First-principles data

Calculations on rhombohedral S$_{6}$Sc$_{3}$Sn (space group R$\bar{3}$, #148) with r²SCAN yield a d$_{NN}$(Sc–S) of 2.52 Å and a d$_{NN}$(Sn–S) of 2.54 Å.
With r²SCAN, we obtain for orthorhombic BiPd$_{3}$ (space group Pmmn, #59) a minimum Pd–Pd interatomic distance of 2.86 Å and a d$_{NN}$(Pd–Bi) of 2.87 Å.
Calculations on triclinic C$_{17}$H$_{15}$NO$_{4}$S (space group P$\bar{1}$, #2) with r2SCAN+rVV10 yield a d$_{NN}$(C–H) of 1.08 Å, a d$_{NN}$(C–O) of 1.22 Å, a d$_{NN}$(C–N) of 1.30 Å, a minimum C–C interatomic distance of 1.38 Å and a d$_{NN}$(O–S) of 1.43 Å.
Calculations on orthorhombic NiSe$_{3}$Ta (space group Ama2, #40) with r2SCAN+rVV10 yield a d$_{NN}$(Ni–Se) of 2.30 Å and a d$_{NN}$(Ta–Se) of 2.48 Å.